{"compound": "CsRbLi4I6", "space_group": "C2/m", "method": "PBE", "volume of the unit cell [Å³]": 895.6, "number of formula units Z": 2, "volume per atom [Å³]": 37.32}